Computed values

Bi1 O6 Pd1 Sb1 [P-31c, trigonal], at a temperature of 600 K
functional: r2SCAN
κL along a in a single 100 nm grain: 3.3 W/(m·K)
lattice thermal conductivity along the b axis within a single 100 nm grain: 3.3 W/(m·K)
lattice contribution to the thermal conductivity along c within one grain of size 100 nm: 2.4 W/(m·K)

Bi2 S3 Sb2 [R-3m, rhombohedral]
functional: r²SCAN+SOC
remark: The undoped crystal's own electrons and holes change the coefficient by 10 μV/K or more up to 10¹⁸ per cm³ at 300 K, up to 10²⁰ at 600 K and up to 10²⁰ at 900 K, and the second set's often at heavier doping and lower temperature too. Those values, of which some even have their sign reversed, hang on the gap, and on giving electrons and holes the same relaxation time. r2SCAN usually makes a gap too narrow. HSE06 gives these bands a gap of 0.20 eV
σa/τ (undoped, 300 K): 0.20 ×10¹⁸ per Ω m s
σa/τ (undoped, 600 K): 2.5 ×10¹⁸ per Ω m s
σa/τ (undoped, 900 K): 7.4 ×10¹⁸ per Ω m s
intrinsic c-axis conductivity per unit relaxation time (σc/τ) at T = 300 K: 0.13 ×10¹⁸ per Ω m s
intrinsic c-axis conductivity per unit relaxation time (σc/τ) at T = 600 K: 1.5 ×10¹⁸ per Ω m s
intrinsic c-axis conductivity per unit relaxation time (σc/τ) at T = 900 K: 4.4 ×10¹⁸ per Ω m s

Ge1 Mg2 P4 Sn1 [I-4, tetragonal], phosphorus vacancy, defect formation energy minimized over growth conditions
functional: r²SCAN with HSE06 band edges
formation energy E_f of the defect with charge +3 for a Fermi level at the top of the valence band: 1.21 eV
formation energy E_f of the defect with charge +2 for a Fermi level at the top of the valence band: 1.16 eV
formation energy E_f of the defect with charge +1 for a Fermi level at the top of the valence band: 1.15 eV
formation energy E_f of the defect with charge 0 for a Fermi level at the top of the valence band: 2.02 eV
formation energy E_f of the defect with charge -1 for a Fermi level at the top of the valence band: 3.24 eV
formation energy E_f of the defect with charge -2 for a Fermi level at the top of the valence band: 5.72 eV

vanadium (V) [P6_3/mmc, hexagonal]
functional: r2SCAN
volume-normalised absorption cross-section of a small spherical particle in water over 400–700 nm: 9.2 μm²/μm³
volume-normalised absorption cross-section of a small spherical particle in water over 700–1350 nm: 2.4 μm²/μm³

In1 Sb1 Te3 [R3m, rhombohedral]
functional: r²SCAN+rVV10
bulk elastic modulus: 30 GPa

Br6 K1 Ti2 [C2/m, monoclinic]
functional: r²SCAN+U+rVV10
net magnetization: 0.12 T

Sr2Mg6IrPt [Fm-3m]
functional: r2SCAN
average QTAIM atomic volume of Sr: 24.4 Å3
average QTAIM atomic volume of Mg: 11.4 Å3
average QTAIM atomic volume of Ir: 74.4 Å3
average QTAIM atomic volume of Pt: 70.2 Å3

LaPdIrO6 [P-31c]
functional: r2SCAN
hydrostatic pressure coefficient of the energy gap: 0.0 meV/GPa
theoretical volumetric deformation potential of the energy gap: -0.01 eV
theoretical logarithmic volume derivative of the minimum direct bandgap: -0.99 eV
d ln M/d ln V: 0.27
bulk modulus −V(∂P/∂V): 142 GPa

YbZn11 [I41/amd]
functional: r2SCAN
remark: metallic, and in good metals electrons carry most of the heat
B/G: 1.65
speed of sound (longitudinal): 4.47 km/s
shear wave velocity: 2.59 km/s
average sound velocity: 2.88 km/s
Debye temperature TD: 345 K
κ_min: 0.87 W/(m·K)

Ba1 Br1 Lu1 O6 [P312, trigonal], under 6 GPa
functional: r²SCAN+D3(BJ)-ATM
lowest zone-center optical phonon frequency (negative if imaginary): -73.05 cm-1
⟨ε∞⟩: 3.662
directionally averaged long-wavelength refractive index: 1.914

YZnSn2 [P4/nmm]
functional: r²SCAN+rVV10
mass density: 7.10 g/cc
formation energy with respect to competing phases: 21 meV/atom
cohesion energy: 3.76 eV/atom
N(EF): 0.39 per eV per atom

Ag1 La2 O1 P2 [C2/m, monoclinic], mobile holes (h⁺)
functional: r²SCAN+SOC
remark: The undoped crystal's own electrons and holes change the coefficient by 10 μV/K or more up to 10¹⁹ per cm³ at 600 K and up to 10²⁰ at 900 K, and the second set's often at heavier doping and lower temperature too. Those values hang on the gap, and on giving electrons and holes the same relaxation time. r2SCAN usually makes a gap too narrow. HSE06 gives these bands a gap of 0.57 eV
S at carrier concentration 1e+18 cm⁻³ and T = 900 K: 33 μV/K
S at carrier concentration 1e+19 cm⁻³ and T = 900 K: 117 μV/K
S at carrier concentration 1e+20 cm⁻³ and T = 900 K: 208 μV/K
S at carrier concentration 1e+21 cm⁻³ and T = 900 K: 69 μV/K

Ag2 Cd1 S1 Se3 Si1 [Cm, monoclinic]
functional: r2SCAN
remark: signs depend on the cell's orientation
nonlinear optical coefficient d32: 15.5 pm/V
nonlinear optical coefficient d11: -15.2 pm/V
nonlinear optical coefficient d13: -13.9 pm/V
nonlinear optical coefficient d31: -13.8 pm/V
nonlinear optical coefficient d12: -3.29 pm/V
nonlinear optical coefficient d33: -1.06 pm/V

KCu2H3Se2O10 [C2/m]
functional: r2SCAN
B/G: 1.86
speed of sound (longitudinal): 4.80 km/s
shear wave velocity: 2.68 km/s
average sound velocity: 2.99 km/s
Debye temperature TD: 395 K
κ_min: 1.1 W/(m·K)

Fe2 Pt2 V1(110) surface [C2/m, monoclinic], film thickness 9.5 Å
functional: PBEsol
remark: doubtful
density of states within about 0.2 eV of the Fermi energy: 1.031 states/eV per atom
spin polarization near the Fermi level: -39.26 %
maximum atom-resolved spin moment: 2.849 μ_B

Al(OH)2Br·2H2O [C2/c, monoclinic], negative charge carriers (e⁻)
functional: r²SCAN+SOC
maximum PF/τ at 300 K: 2.8 ×10¹⁰ W/(m K² s)
maximum PF/τ at 600 K: 7.6 ×10¹⁰ W/(m K² s)
maximum PF/τ at 900 K: 14 ×10¹⁰ W/(m K² s)

Ag1 Ru1 [P3m1, trigonal]
functional: PBEsol
magnetization M: 0.05 Bohr magnetons per atom

V2ReH [I-4m2]
functional: r2SCAN
intrinsic resistivity at 300 K: 10.5 micro-ohm cm

Ca1 Cr1 O5 P1 [C2/c, monoclinic], at a temperature of 300 K
functional: r²SCAN+U
frequency at 50% cumulative lattice thermal conductivity: 107 cm-1
frequency at 90% cumulative lattice thermal conductivity: 410 cm-1

FrZnAmTe3 [Cmcm]
functional: HSE06
theoretical smallest direct gap: 0.77 eV

Ti2Al3Ru3 [R-3m]
functional: LDA
theoretical VBM–CBM gap: 0.00 eV

Ag1 Al1 Sc1 [P-6m2, hexagonal]
functional: r2SCAN
unscreened free-electron (Drude) plasma energy: 4.87 eV
smallest principal Drude plasma energy ħω_p: 4.03 eV
lowest plasmon energy ħω_pl: 12.54 eV
−ε′/ε″ (633 nm): 0.49
solar energy absorption of an opaque layer: 42 %
T_lum (film thickness 10 nm): 37 %

Cl6 Cs1 K1 Pb1 [P312, trigonal]
functional: r²SCAN+rVV10
electron DOS mass mde: 1.9 m_e
conduction-band effective DOS at 300 K: 6.3e+19 cm⁻³
CB1–CB2 separation: 4.47 eV
hole eff. mass: 29 m_e
mdh*: 24 m_e
effective density of states in the valence band at 300 K: 3e+21 cm⁻³

alumina (Al2O3) [Pna2_1, orthorhombic], cobalt replacing aluminum, Wyckoff site 4a, x = 0.18, y = 0.66, z = 0.01
functional: r²SCAN with HSE06 band edges
photoluminescence linewidth at 300 K for recombination of a conduction-band electron with the defect in charge state +1: 0.70 eV

ordered In0.2Al0.8Sb [Imm2, orthorhombic], at a temperature of 300 K
functional: r²SCAN+rVV10
frequency at 50% cumulative lattice thermal conductivity: 33 cm-1
frequency at 90% cumulative lattice thermal conductivity: 89 cm-1

InGa2Al [Pmmm]
functional: r2SCAN
⟨q_Bader⟩(In): 0.10 e
⟨q_Bader⟩(Ga): -0.38 e
⟨q_Bader⟩(Al): 0.66 e

Al2B3As3Sb2 [Imm2], at 8 GPa
functional: HSE06
density of states within about 0.2 eV of the Fermi energy: 0.040 states/eV per atom

ordered Ta0.5Nb0.5C [R-3m, rhombohedral]
functional: r2SCAN
cell volume per atom: 11.2 Å³ per atom

Hg2 Mg1 Zr1 [P4/mmm, tetragonal]
functional: r2SCAN
⟨q_Bader⟩(Mg): 1.56 e
⟨q_Bader⟩(Zr): 1.22 e
⟨q_Bader⟩(Hg): -1.39 e

F6 Na2 Ru1 [P4_2/mnm, tetragonal]
functional: r2SCAN
remark: the magnetic order is undecided
magnetization M: 0.00 Bohr magnetons per atom

Mn1 O3 Sc1 [P2_1/c, monoclinic]
functional: rev-vdW-DF2+U
remark: not the ground state
maximum atom-resolved spin moment: 3.838 μ_B
experiment: Mn1 O3 Sc1 (hexagonal, P63cm): ordered moment 4 μB (for Mn, 4.2 K, approximate)

Nb1 Pd1 Si1 [P2_1/m, monoclinic]
functional: r2SCAN
Nb-4d N(EF) per eV per Nb atom: 0.99
Pd-4d N(EF) per eV per Pd atom: 0.27
Si-3p N(EF) per eV per Si atom: 0.14